Within DFT (PBEsol), SrCaSc4O8 (Amm2) is found to have a unit cell volume of 338.0 Å³, a number of formula units Z of 2 and a volume per atom of 12.07 Å³. Li2ZnSnSe4 (Pc) was studied in DFT-LDA, where its cell volume V equals 373.8 Å³ and its number of formula units Z equals 2.